When NbIrSi (F$\bar{4}$3m, No. 216) is calculated with DFT (LDA), the unit cell volume is 200.3 Å³ and the number of atoms in the cell is 12.
When CdMnCl$_4$ (Fdd2, No. 43) is calculated with r2SCAN+U+rVV10, the unit cell volume is 1117 Å³, the number of formula units Z is 8 and the volume per atom is 23.27 Å³.
When SbAl (I4$_1$/amd, No. 141) is calculated with DFT-PBE, the unit cell volume (8 atoms) is 186.5 Å³.
We ran PET-MAD-S 1.6 (machine-learned potential) on Ir$_4$Mg$_3$Si (I4/mmm, No. 139) and found that its unit cell volume (Z = 2) is 224.1 Å³.
When BiF3 (Pnma) is calculated with r2SCAN+rVV10, the unit cell volume (16 atoms) is 211.7 Å³.
When Ca$_2$PtO$_4$ (Cmmm, No. 65) is calculated with DFT-HSE06, the unit cell volume is 202.3 Å³, the number of formula units Z is 2 and the volume per atom is 14.45 Å³.
When Li$_6$BeSiH$_4$ (I4/mmm, No. 139) is calculated with DFT-r2SCAN, the unit cell volume is 234.7 Å³ and the number of atoms in the cell is 24.
When Sr$_2$Zn$_2$Al (Immm, No. 71) is calculated with DFT (LDA), the unit cell volume is 242.1 Å³ and the number of formula units Z is 2.
When Hg2STe (Pmc21) is calculated with DFT (LDA), the unit cell volume is 232.5 Å³, the number of atoms in the cell is 8 and the volume per atom is 29.06 Å³.
We ran r2SCAN+rVV10 on KSr$_2$As (R$\bar{3}$m, No. 166) and found that its unit cell volume (hexagonal axes, 12 atoms) is 613.6 Å³.
When HfCuSi (P63/mmc) is calculated with DFT-r2SCAN, the unit cell volume (6 atoms) is 91.48 Å³.
We ran rVV10 on AlIn$_3$Te$_8$ (Cm, No. 8) and found that its unit cell volume is 783.8 Å³ and its number of formula units Z is 2.
We ran DFT (LDA) on Li6Si (R-3m) and found that its unit cell volume (hexagonal axes, 21 atoms) is 321.4 Å³ and its volume per atom is 15.30 Å³.
We ran HSE06+D3 on Ag$_2$TeI$_6$ (R$\bar{3}$, No. 148) and found that its unit cell volume (hexagonal axes, Z = 3) is 991.6 Å³.
When BaAl$_2$HfO$_6$ (P4/mmm, No. 123) is calculated with DFT-PBEsol, the unit cell volume is 103.2 Å³ and the number of formula units Z is 1.
We ran Buckingham (force field) on brookite titanium dioxide and found that its unit cell volume (24 atoms) is 253.6 Å³ and its volume per atom is 10.57 Å³.